DFT results

- AgZn5 (space group Cmmm): WC (remark: doubtful: it includes the strain energy of another functional's geometry) relative energy E_rel (reference: P-62m structure) 42.84 meV atom⁻¹